We ran r2SCAN on Ra$_2$YbB$_2$O$_6$ in C2/m and found that its L* value is 37, its CIE 1976 a* coordinate is 1, its CIELAB b* (+ yellow, − blue) is 5 and its chroma C* is 5.
When InScCa in Pnma is calculated with r2SCAN, the L* value is 81, the CIE 1976 a* coordinate is -4, the CIELAB b* (+ yellow, − blue) is 10 and the chroma C* is 10.
We ran r²SCAN+rVV10 on Ca2EuAsCl3 in P4/mmm and found that its L* value is 49, its CIE 1976 a* coordinate is -2, its CIELAB b* (+ yellow, − blue) is 0.00 and its chroma C* is 2.
When NbNiPd in Cmcm is calculated with r2SCAN, the L* value is 80, the CIE 1976 a* coordinate is 1, the CIELAB b* (+ yellow, − blue) is 0.00 and the chroma C* is 1.
When Ca2Ag2Ge in C2/c is calculated with r2SCAN, the L* value is 81, the CIE 1976 a* coordinate is 1, the CIELAB b* (+ yellow, − blue) is 2 and the chroma C* is 2.
We ran r2SCAN on NbTa$_3$C in C2/m and found that its L* value is 79, its CIE 1976 a* coordinate is 1, its CIELAB b* (+ yellow, − blue) is 2 and its chroma C* is 2.
When BiCuNi in P4/nmm is calculated with r2SCAN, the L* value is 80, the CIE 1976 a* coordinate is -3, the CIELAB b* (+ yellow, − blue) is 8 and the chroma C* is 9.
When Au in R-3m is calculated with r2SCAN, the L* value is 81, the CIE 1976 a* coordinate is 10 and the chroma C* is 14.
When Pd$_6$Ca$_2$Te in C2/m is calculated with r2SCAN, the L* value is 75, the CIE 1976 a* coordinate is 0.00, the CIELAB b* (+ yellow, − blue) is 0.00 and the chroma C* is 0.00.
When InPtY$_4$ in F-43m is calculated with r2SCAN, the L* value is 78, the CIE 1976 a* coordinate is -5, the CIELAB b* (+ yellow, − blue) is -2 and the chroma C* is 6.
When Ir$_2$NiCa$_2$ in Immm is calculated with r2SCAN, the L* value is 76, the CIE 1976 a* coordinate is 3, the CIELAB b* (+ yellow, − blue) is 1 and the chroma C* is 3.
We ran r2SCAN on Al$_4$Cu$_{15}$Si in P4/mmm and found that its L* value is 78, its CIE 1976 a* coordinate is 16, its CIELAB b* (+ yellow, − blue) is 4 and its chroma C* is 17.
We ran r2SCAN on Zn$_2$Pd$_4$Sr$_3$ in C2/m and found that its L* value is 75, its CIE 1976 a* coordinate is 1, its CIELAB b* (+ yellow, − blue) is 6 and its chroma C* is 6.
When Tm$_5$Sb$_3$ in Pnma is calculated with r²SCAN+rVV10, the L* value is 68, the CIE 1976 a* coordinate is 2, the CIELAB b* (+ yellow, − blue) is -1 and the chroma C* is 2.
When OsY$_2$B$_6$ in Pbam is calculated with r2SCAN, the L* value is 73, the CIE 1976 a* coordinate is -1, the CIELAB b* (+ yellow, − blue) is 0.00 and the chroma C* is 1.
We ran r2SCAN on SnZn$_6$Ag$_6$ in Immm and found that its L* value is 90, its CIE 1976 a* coordinate is 0.00, its CIELAB b* (+ yellow, − blue) is 0.00 and its chroma C* is 0.00.
We ran r2SCAN on Ag$_8$As in I4/mmm and found that its L* value is 87, its CIE 1976 a* coordinate is 2, its CIELAB b* (+ yellow, − blue) is 3 and its chroma C* is 4.
We ran r2SCAN on LaRhPb in P-62m and found that its L* value is 76, its CIE 1976 a* coordinate is 1, its CIELAB b* (+ yellow, − blue) is 1 and its chroma C* is 1.
We ran r2SCAN on Pd$_4$La$_3$Ge$_4$ in Immm and found that its L* value is 68, its CIE 1976 a* coordinate is 3, its CIELAB b* (+ yellow, − blue) is 0.00 and its chroma C* is 3.
We ran r2SCAN on Mg6AgIn in P-6m2 and found that its L* value is 93, its CIE 1976 a* coordinate is 0.00, its CIELAB b* (+ yellow, − blue) is 0.00 and its chroma C* is 0.00.
We ran r2SCAN on Ag$_2$MgSr$_5$ in I4/mcm and found that its L* value is 88, its CIE 1976 a* coordinate is 0.00, its CIELAB b* (+ yellow, − blue) is 8 and its chroma C* is 8.
We ran r2SCAN on GaAgPd$_6$ in P4/mmm and found that its L* value is 83, its CIE 1976 a* coordinate is 0.00, its CIELAB b* (+ yellow, − blue) is 4 and its chroma C* is 4.
When GaSc$_4$AsTe$_2$ in P2/m is calculated with r2SCAN, the L* value is 66, the CIE 1976 a* coordinate is 2, the CIELAB b* (+ yellow, − blue) is -4 and the chroma C* is 4.
We ran r2SCAN on BaPdAuIn2 in P4/nmm and found that its L* value is 85, its CIE 1976 a* coordinate is 0.00, its CIELAB b* (+ yellow, − blue) is 13 and its chroma C* is 13.